Simulation summary

At the PET-OMat-S (machine-learned potential) level, Ti2VSn [P4/mmm] shows a stiffness matrix element C44 of 63.56 GPa, a ν (Hill average) of 0.313, an aggregate compressional wave velocity V_P of 5.311 km/s, a transverse wave speed c_T in a polycrystalline solid of 2.772 km/s and a θ_D^el of 357.9 K.
At the r2SCAN level, hexagonal Mn₃Ni [P6₃/mmc, #194] shows a theoretical density of 7.16 g/cm^3, a formation energy with respect to competing phases of 23 meV per atom, a cohesive energy of the solid of 3.71 eV atom⁻¹ and a density of states at the Fermi energy of 0.43 per eV per atom.
According to r2SCAN, monoclinic KPrSiS₄ [P2₁, #4] has a Kurtz–Perry effective second-harmonic generation coefficient d_KP of 1.57 pm/V, a max. d_SHG (all polarizations parallel) of 2.06 pm/V and a nonlinear optical Miller delta δ_M of 0.040 pm/V.
At the PBE0 level, monoclinic Dy₂MgTiO₆ [P2₁/c, #14] shows an average volume per atom of 11 A^3/atom.
At the r²SCAN + spin-orbit coupling level, monoclinic Ba₃SiBr₂ [C2/m, #12] shows a spin-splitting energy ΔE (VB) of 0.00 meV, a valence-band spin-splitting coefficient α of 0.00 eV Å, a conduction band spin-splitting energy of 0.00 meV and a conduction band spin splitting parameter α_c of 0.00 eV Å.
At the r²SCAN+rVV10 level, Ge5F12 [P21/c] shows a root mean square displacement (RMSD) of Ge along the crystallographic a axis at 298 K of 0.129 angstrom, an RMS atomic displacement (Ge, b axis, 298 K) of 0.131 angstrom, a 298 K rms displacement ⟨u_c²⟩^(1/2) of germanium atoms of 0.139 angstrom, a root mean square displacement (RMSD) of F along the crystallographic a axis at 298 K of 0.147 angstrom, an RMS atomic displacement (F, b axis, 298 K) of 0.149 angstrom and a 298 K rms displacement ⟨u_c²⟩^(1/2) of fluorine atoms of 0.161 angstrom.
At the HSE06 level, tetragonal Zn₂GeTe₄ [I4̄, #82] shows a formation energy of -0.4 eV atom⁻¹.
At the r2SCAN level, Ho2S3 [Pnma] (at 300 K) shows a median mean free path of heat carriers of 25 nm, a median speed of heat-carrying phonons of 2.3 km/s and a median heat-carrier lifetime of 11 ps.
According to PET-OMat-S (machine-learned potential), K2NaFeBr6 [Fm-3m] (remark: not the ground state) has a bulk modulus B of 20 GPa.
At the r2SCAN level, CaGe2P2 [P42mc] shows an electron effective mass for density of states calculations of 1.2 m_0, an effective conduction band density of states (300 K) of 3.3e+19 cm⁻³, an energy difference between the first and second conduction bands of 0.20 eV, a hole mass of 0.34 m_0, a density of states effective mass of holes of 0.32 m_0 and an effective density of states at the valence band edge at 300 K of 4.6e+18 cm⁻³.
At the r2SCAN level, cubic Ag₃BiO₄ [P4̄3n, #218] shows an elastic constant C11 of 152 GPa, an elastic constant C12 of 96.7 GPa and an elastic constant C44 of 4.9 GPa.
According to r2SCAN, orthorhombic SrNi₂Ga₂ [Fddd, #70] has a Sr-site V_zz of -5.01 ×10²¹ V/m², an electric field gradient asymmetry η at the strontium nucleus of 0.87, a magnitude of C_Q(Sr) of 37.0 MHz, a frequency of the uppermost Sr NQR line of 5.76 MHz, a Ni-site V_zz of -1.49 ×10²¹ V/m² and an electric field gradient asymmetry η at the nickel nucleus of 0.37.
At the HSE06 + spin-orbit coupling level, p-type carriers in chalcopyrite LiInTe₂ shows a thermoelectric power at 300 K and a carrier density of 1e+18 cm⁻³ of 465 μV/K, a thermoelectric power at 300 K and a carrier density of 1e+19 cm⁻³ of 278 μV/K, a thermoelectric power at 300 K and a carrier density of 1e+20 cm⁻³ of 126 μV/K and a thermoelectric power at 300 K and a carrier density of 1e+21 cm⁻³ of 37 μV/K.
According to r2SCAN, orthorhombic Ca₃ScNSb₂ [Immm, #71] has an average volume per atom of 24 A^3/atom.
At the HSE06 level, tetragonal CaSb₂O₄ [P4₂/mbc, #135] shows a theoretical min. direct gap of 3.61 eV, a theoretical band gap with SOC of 3.58 eV and a theoretical SOC-corrected minimum direct gap of 3.58 eV.
According to r²SCAN+rVV10, rhombohedral CdIn₄P₄Se [R3m, #160] (at a temperature of 300 K) has a phonon frequency below which 50% of the heat is carried of 52 cm⁻¹ and a phonon frequency below which 90% of the heat is carried of 88 cm⁻¹.